Computed values

When an O monovacancy (VO) in hafnium tin oxide Hf₇SnO₁₆ (P2) is calculated with the study of a defect in HSE06 (with r2SCAN's lattice and size correction), the defect's donor level by HSE06, below the conduction-band bottom is 1.44 eV and the distance of the anion vacancy's deepest level from a band edge, by HSE06 is 2.05 eV.

We ran the study of a defect in HSE06 (with r2SCAN+rVV10's lattice and size correction) on substitutional W on the Bi site (WBi) in bismuth tin sulfide Bi₂SnS₄ (R3̄m) and found that its defect's donor level by HSE06, below the conduction-band bottom is 0.14 eV and its defect's deepest level by HSE06, from the nearer band edge is 0.30 eV.

We ran the study of a defect in HSE06 (with r2SCAN's lattice and size correction) on the H interstitial (Hᵢ) in KB₅C (P4/nmm) and found that its defect's donor level by HSE06, below the conduction-band bottom is 0.19 eV, its defect's acceptor level by HSE06, above the valence-band top is 1.51 eV, its defect's deepest level by HSE06, from the nearer band edge is 0.19 eV and its formation energy of interstitial H⁺ at the valence-band top, from H2 gas, by HSE06 is 1.46 eV.

When substitutional F on the O site (FO) in calcite-type gallium borate is calculated with the study of a defect in HSE06 (with r2SCAN's lattice and size correction), the defect's donor level by HSE06, below the conduction-band bottom is 0.31 eV, the defect's acceptor level by HSE06, above the valence-band top is 5.94 eV and the defect's deepest level by HSE06, from the nearer band edge is 0.31 eV.

We ran the study of a defect in HSE06 (with r2SCAN+rVV10's lattice and size correction) on a S monovacancy (VS) in GeSeS (P2₁/c) and found that its defect's donor level by HSE06, below the conduction-band bottom is 2.40 eV and its distance of the anion vacancy's deepest level from a band edge, by HSE06 is 0.45 eV.

We ran the study of a defect in HSE06 (with r2SCAN's lattice and size correction) on the Na interstitial (Naᵢ) in lithium tantalum niobium oxide Li₂TaNbO₆ (R3) and found that its defect's donor level by HSE06, below the conduction-band bottom is 0.67 eV and its defect's deepest level by HSE06, from the nearer band edge is 0.67 eV.

When substitutional P on the Ge site (PGe) in beta-germanium disulfide is calculated with the study of a defect in HSE06 (with r2SCAN+rVV10's lattice and size correction), the defect's donor level by HSE06, below the conduction-band bottom is 1.12 eV, the defect's acceptor level by HSE06, above the valence-band top is 2.67 eV and the defect's deepest level by HSE06, from the nearer band edge is 1.12 eV.

We ran the study of a defect in HSE06 (with r2SCAN's lattice and size correction) on F on O's site in Dy2Ge2O7 (Fd-3m) (remark: 4f levels left out) and found that its defect's donor level by HSE06, below the conduction-band bottom is 0.18 eV, its defect's acceptor level by HSE06, above the valence-band top is 4.98 eV and its defect's deepest level by HSE06, from the nearer band edge is 0.18 eV.